{"compound": "L12 TiCo₃", "space_group": "No. 221", "method": "DFT-PBE", "magnetic moment [μB/formula unit]": 2.43}
{"compound": "K3Gd3O5NH", "space_group": "Cm", "method": "DFT (r2SCAN)", "remark": "the magnetic order is undecided", "magnetic moment [μB/formula unit]": 7.00}